Computed values

Task: estimate the DFT-HSE06 result for orthorhombic AuTa (space group Cmcm).
Answer: conventional cell volume (8 atoms) 139.3 Å³

Task: estimate the r²SCAN+rVV10 result for ScTe3 (space group P21/m).
Answer: conventional cell volume 239.2 Å³ and number of formula units Z 2

Task: estimate the DFT-PBEsol result for alpha-rhombohedral B.
Answer: conventional cell volume (hexagonal axes, 36 atoms) 256.9 Å³ and volume per atom 7.136 Å³

Task: estimate the MACE-MPA-0 (machine-learned potential) result for trigonal PtFe2Mn3 (space group P3m1) (remark: not the ground state).
Answer: conventional cell volume (Z = 1) 74.13 Å³ and volume per atom 12.35 Å³

Task: estimate the DFT-PBE result for monoclinic Pt2GeSi (space group P21).
Answer: conventional cell volume 135.0 Å³ and number of atoms in the cell 8

Task: estimate the DFT-r2SCAN result for cubic AlN (space group Pa-3).
Answer: conventional cell volume 160.0 Å³ and number of formula units Z 8

Q: What does DFT-r2SCAN give for orthorhombic ZnAgPS4 (space group Pna21)?
A: The conventional cell volume is 585.8 Å³ and the number of atoms in the cell is 28.

Task: estimate the DFT-r2SCAN result for Ba5Ga2Ge (space group I4/mcm).
Answer: conventional cell volume (Z = 4) 1252 Å³

Task: estimate the r²SCAN+rVV10 result for trigonal GaAsSe3 (space group P3m1).
Answer: conventional cell volume 243.8 Å³, number of formula units Z 2 and volume per atom 24.38 Å³

Q: What does DFT-r2SCAN give for orthorhombic Zr6C4Sb (space group Cmcm)?
A: The conventional cell volume is 694.3 Å³, the number of atoms in the cell is 44 and the volume per atom is 15.78 Å³.

Q: What does DFT-r2SCAN give for cubic TiCu3LiS4 (space group P-43m)?
A: The conventional cell volume (9 atoms) is 163.9 Å³ and the volume per atom is 18.21 Å³.

Q: What does r²SCAN+D3(BJ) give for tetragonal Au2RbCs (space group P4/mmm)?
A: The conventional cell volume (4 atoms) is 140.9 Å³.

Task: estimate the WC result for monoclinic HfMg2O4 (space group C2/m).
Answer: conventional cell volume (14 atoms) 180.3 Å³ and volume per atom 12.88 Å³

Task: estimate the HSE06+D3(BJ) result for tetragonal YSbOS2 (space group P4/nmm).
Answer: conventional cell volume (10 atoms) 194.6 Å³

Task: estimate the DFT-r2SCAN result for monoclinic Na3RbGeO3 (space group P21).
Answer: conventional cell volume 313.8 Å³, number of atoms in the cell 16 and volume per atom 19.61 Å³

Q: What does DFT-PBEsol give for tetragonal AlCu2BSe4 (space group I-4)?
A: The conventional cell volume is 302.6 Å³ and the number of atoms in the cell is 16.

Q: What does SevenNet-l3i5 (machine-learned potential) give for GdScO2 (space group R-3m)?
A: The conventional cell volume (hexagonal axes, 12 atoms) is 213.8 Å³.

Task: estimate the DFT-PBE result for 1T-VTe2 (space group P-3m1) (remark: doubtful).
Answer: conventional cell volume (Z = 1) 81.98 Å³

Task: estimate the DFT-PBEsol result for Au8Ga2Sb (space group C2/m).
Answer: conventional cell volume 390.2 Å³ and number of atoms in the cell 22

Task: estimate the DFT-r2SCAN result for Li2BiPaO6 (space group R-3).
Answer: conventional cell volume (hexagonal axes) 375.3 Å³, number of formula units Z 3 and volume per atom 12.51 Å³

Q: What does DFT-r2SCAN give for monoclinic Sn2Cu2Pb6Se9 (space group C2/m)?
A: The conventional cell volume (Z = 2) is 1037 Å³ and the volume per atom is 27.28 Å³.

Q: What does DFT-r2SCAN give for tetragonal Ni2CoCrS4 (space group P-42m) (remark: doubtful)?
A: The conventional cell volume is 139.3 Å³ and the number of atoms in the cell is 8.

Task: estimate the r²SCAN+rVV10+SOC result for orthorhombic Ru2LaGe2N (space group Fmmm).
Answer: conventional cell volume (Z = 4) 413.8 Å³ and volume per atom 17.24 Å³

Q: What does MACE-MPA-0 (machine-learned potential) give for cubic InCo (space group Pm-3m)?
A: The conventional cell volume is 30.56 Å³ and the number of atoms in the cell is 2.